Compound, Space group, System, Theory, Remark, Result
tetragonal EuCo2As2, I4/mmm, Cr as a dilute alloying solute, r2SCAN, it replaces Co; with a chemical potential of -0.12 eV for the replaced atom, solution enthalpy referenced to the pure solute element 0.03 eV
face-centered cubic rhodium metal, -, Y as a dilute alloying solute, r2SCAN, it replaces Rh, solution enthalpy referenced to the pure solute element -1.02 eV; dissolution enthalpy under solute-saturated conditions 1.37 eV; volume change of the host lattice 9.3 Å³ per solute atom; strongest solute–vacancy binding energy among neighboring sites 0.35 eV
tetragonal La3V2N6, I4/mmm, Ir as a dilute alloying solute, r2SCAN, it replaces V; with a chemical potential of -2.29 eV for the replaced atom, solution enthalpy referenced to the pure solute element 0.81 eV
orthorhombic palladium diselenide, Pbca, Rh as a dilute alloying solute, r²SCAN+rVV10, it replaces Pd; with a chemical potential of -0.94 eV for the replaced atom, solution enthalpy referenced to the pure solute element -0.89 eV
YCu2, Imma, dilute Mn solute, r2SCAN, it replaces Cu; with a chemical potential of -0.25 eV for the replaced atom, solution enthalpy referenced to the pure solute element 0.42 eV
alpha-zirconium, -, Zn as a dilute alloying solute, r2SCAN, it replaces Zr, solution enthalpy referenced to the pure solute element -0.19 eV; dissolution enthalpy under solute-saturated conditions 0.45 eV; volume change of the host lattice -10.6 Å³ per solute atom; strongest solute–vacancy binding energy among neighboring sites 0.03 eV
tetragonal TiTaN2, P4/mmm, Cu as a dilute alloying solute, r2SCAN, it replaces Ta; with a chemical potential of -1.56 eV for the replaced atom, solution enthalpy referenced to the pure solute element 0.32 eV
cubic MnCu7, Fm-3m, Se as a dilute alloying solute, r2SCAN, it replaces Mn; with a chemical potential of -0.18 eV for the replaced atom, solution enthalpy referenced to the pure solute element 0.17 eV
MnFe6Ga6, Immm, dilute Si solute, r2SCAN, it replaces Ga; with a chemical potential of -0.14 eV for the replaced atom, solution enthalpy referenced to the pure solute element -0.28 eV
B27-titanium monoboride, -, Si as a dilute alloying solute, r2SCAN, it replaces B; with a chemical potential of -1.79 eV for the replaced atom, solution enthalpy referenced to the pure solute element -0.83 eV
δ-dinickel silicide, -, Ru as a dilute alloying solute, r2SCAN, it replaces Ni; with a chemical potential of -0.64 eV for the replaced atom, solution enthalpy referenced to the pure solute element -0.58 eV
hexagonal Nb3Se4, P6_3/m, Mn as a dilute alloying solute, r2SCAN, it replaces Nb; with a chemical potential of -0.83 eV for the replaced atom, solution enthalpy referenced to the pure solute element 0.04 eV
Zr3Al3C5, P63/mmc, dilute Au solute, r2SCAN, it replaces C; with a chemical potential of -0.48 eV for the replaced atom, solution enthalpy referenced to the pure solute element 2.79 eV
hexagonal Cu3Sn, P6_3/mmc, S as a dilute alloying solute, r2SCAN, it replaces Sn; with a chemical potential of 0.0 eV for the replaced atom, solution enthalpy referenced to the pure solute element 0.62 eV
orthorhombic YNiGa2, Cmcm, V as a dilute alloying solute, r2SCAN, it replaces Ga; with a chemical potential of -0.81 eV for the replaced atom, solution enthalpy referenced to the pure solute element 0.68 eV
ε1-Cu3Ge, Pmmn, dilute Ga solute, r2SCAN, it replaces Ge; with a chemical potential of 0.0 eV for the replaced atom, solution enthalpy referenced to the pure solute element -0.49 eV
Ti4GeSi7, P-1, dilute C solute on Si's site, r2SCAN, with a chemical potential of -0.05 eV for the replaced atom, solution enthalpy referenced to the pure solute element 2.12 eV
hexagonal Ca5Ir3O12, P-62m, Co as a dilute alloying solute, r2SCAN, it replaces Ir; with a chemical potential of -1.1 eV for the replaced atom, solution enthalpy referenced to the pure solute element -1.41 eV
orthorhombic FeAl3Si2, Pbcn, In as a dilute alloying solute, r2SCAN, it replaces Al; with a chemical potential of -0.04 eV for the replaced atom, solution enthalpy referenced to the pure solute element 1.02 eV
orthorhombic Sc2Te, Pnma, Cu as a dilute alloying solute, r2SCAN, it replaces Te; with a chemical potential of -2.72 eV for the replaced atom, solution enthalpy referenced to the pure solute element -0.44 eV
tetragonal Zr2TaRu5Si2, P4/mbm, Ga as a dilute alloying solute, r2SCAN, it replaces Ta; with a chemical potential of -1.09 eV for the replaced atom, solution enthalpy referenced to the pure solute element -1.35 eV
Heusler ScPd2Ga, -, Al as a dilute alloying solute, r2SCAN, it replaces Ga; with a chemical potential of -0.79 eV for the replaced atom, solution enthalpy referenced to the pure solute element -1.14 eV
In, I4/mmm, dilute Ti solute, r2SCAN, it replaces In, solution enthalpy referenced to the pure solute element 0.23 eV; dissolution enthalpy under solute-saturated conditions 1.11 eV; volume change of the host lattice -18.1 Å³ per solute atom; impurity magnetic moment 1.5 μ_B
tetragonal LaNiBN, P4/nmm, Pd as a dilute alloying solute, r2SCAN, it replaces Ni; with a chemical potential of -0.26 eV for the replaced atom, solution enthalpy referenced to the pure solute element -0.49 eV
hexagonal Y7Rh3, P6_3mc, Fe as a dilute alloying solute, r2SCAN, it replaces Rh; with a chemical potential of -1.79 eV for the replaced atom, solution enthalpy referenced to the pure solute element 0.90 eV
L12 Ni3Pt, Pm-3m, dilute Al solute, r2SCAN, it replaces Ni; with a chemical potential of -0.05 eV for the replaced atom, solution enthalpy referenced to the pure solute element -1.90 eV